trigonal Zn2SSe (No. 156) | PET-OMat-S (machine-learned potential) | unit-cell volume 175.1 Å³ | number of formula units Z 2
orthorhombic CsBaTa3Ru8In2Sn5 (No. 47) | r2SCAN+rVV10 | unit cell volume (40 atoms) 918.0 Å³